DFT results

Hg3Zn3SeTe5 (P3m1)
functional: PET-OMat-S (machine-learned potential)
volume of the unit cell (12 atoms): 385.7 Å³

PbLa$_4$Si$_3$O$_{13}$ (P6$_3$, hexagonal)
functional: r²SCAN
unit cell volume: 596.4 Å³
number of formula units Z: 2
volume per atom: 14.20 Å³

NbSi$_3$C$_4$ (P3m1, trigonal)
functional: PET-MAD-S 1.6 (machine-learned potential)
conventional cell volume: 90.35 Å³
number of formula units Z: 1

SrSiF$_6$ (strontium hexafluorosilicate) (R$\bar{3}$, rhombohedral)
functional: HSE
volume of the unit cell (hexagonal axes, Z = 3): 386.5 Å³

ferroelectric LiNbO3 (R3c)
functional: PET-OMAD-S (machine-learned potential)
cell volume V (hexagonal axes): 315.5 Å³
number of formula units Z: 6
volume per atom: 10.52 Å³

YCo2Al3 (P6/mmm)
functional: r²SCAN
volume of the unit cell: 282.4 Å³
number of atoms in the cell: 18

ordered FeS$_{0.25}$Te$_{0.75}$ (P4mm, tetragonal)
functional: rev-vdW-DF2
cell volume V (8 atoms): 160.8 Å³

Na$_6$GeS (P$\bar{6}$m2, hexagonal)
functional: CHGNet 0.3.0 (machine-learned potential)
unit cell volume (8 atoms): 198.9 Å³

KAcSeTe (R3m, rhombohedral)
functional: optB88-vdW
unit cell volume (hexagonal axes): 449.5 Å³
number of formula units Z: 3

VCr$_7$ intermetallic (I4/mmm, tetragonal)
functional: HSE
unit cell volume: 180.7 Å³
number of formula units Z: 2

YSc$_2$Al$_6$ intermetallic (P6/mmm, hexagonal)
functional: DFT-LDA
unit cell volume: 165.0 Å³
number of formula units Z: 1
volume per atom: 18.33 Å³

manganese beryllium boride (MnBeB$_3$) (P2/m, monoclinic)
functional: GGA-PBEsol
unit cell volume (Z = 2): 75.20 Å³
volume per atom: 7.520 Å³

rhombohedral lanthanum oxyfluoride (R$\bar{3}$m, rhombohedral)
functional: r2SCAN+rVV10
unit-cell volume (hexagonal axes, Z = 6): 284.0 Å³

Ti3Mn3GeSi2 (Pnma)
functional: r²SCAN
unit cell volume (Z = 4): 520.9 Å³

YbCrMnBi$_2$ intermetallic (P3m1, trigonal)
functional: PET-OMat-S (machine-learned potential)
remark: doubtful: it relaxed to a cell whose proportions differ from the given one's by over 8%
conventional cell volume: 132.5 Å³
number of formula units Z: 1

Cs2PbCdCl6 (P4/mmm)
functional: GGA-PBEsol
conventional cell volume: 319.6 Å³
number of formula units Z: 1
volume per atom: 31.96 Å³

magnesium mercury sulfide (Mg$_2$HgS$_3$) (Cc, monoclinic)
functional: PET-OMAD-S (machine-learned potential)
cell volume: 560.3 Å³
number of formula units Z: 4

calcium yttrium scandium oxide (Ca$_2$Y$_3$ScO$_8$) (Cm, monoclinic)
functional: r²SCAN
volume of the unit cell (Z = 2): 379.9 Å³

sodium lithium thallium iodide (NaLi$_2$TlI$_4$) (I$\bar{4}$2m, tetragonal)
functional: r2SCAN+rVV10
cell volume V (Z = 2): 646.1 Å³

bcc molybdenum
functional: DFT-LDA
unit cell volume (2 atoms): 29.99 Å³

VAl intermetallic (Cmcm, orthorhombic)
functional: r2SCAN-L
cell volume: 113.2 Å³
number of formula units Z: 4

Cr$_3$Mn$_4$ intermetallic (I4/mmm, tetragonal)
functional: SevenNet-l3i5 (machine-learned potential)
cell volume V (Z = 2): 154.8 Å³
volume per atom: 11.06 Å³

barium niobium rhodium arsenide (BaNbRhAs$_2$) (I$\bar{4}$m2, tetragonal)
functional: r²SCAN
volume of the unit cell: 228.3 Å³
number of formula units Z: 2

Cd$_2$TeSO$_8$ (P$\bar{4}$m2, tetragonal)
functional: HSE
conventional cell volume: 325.8 Å³
number of atoms in the cell: 12